Calculated properties

## NbSiSe (space group P4/nmm, tetragonal)
optPBE-vdW results
unit-cell volume (Z = 2): 115.2 Å³

## KHC2O (space group P1, triclinic)
r2SCAN+rVV10 results
unit-cell volume (80 atoms): 972.0 Å³

## BaRhF6 (space group R-3m)
PBEsol results
unit-cell volume (hexagonal axes, 24 atoms): 340.8 Å³

## Mo6NiRh (space group Pm-3, cubic)
PET-OMat-S (machine-learned potential) results
unit-cell volume: 119.6 Å³
number of atoms in the cell: 8